First-principles data

We ran DFT (r2SCAN) on rhombohedral Mg4Rh2Ag in R-3m and found that its unscreened Drude plasma frequency ħω_p is 5.01 eV, its smallest principal value of unscreened ħω_p is 4.59 eV, its lowest plasmon energy is 11.44 eV, its plasmonic quality factor −ε_1/ε_2 at 633 nm is 0.75, its solar absorptivity of the opaque material is 32 % and its fraction of daylight transmitted by a 10-nm-thick film is 31 %. We ran r²SCAN+rVV10 on monoclinic GeTeSe in C2/m and found that its centre of gravity of the occupied Te 5p states with respect to the Fermi energy is -3.20 eV, its electron occupation of the 4p subshell per selenium atom is 4.4 and its centre of gravity of the occupied Se 4p states with respect to the Fermi energy is -3.53 eV.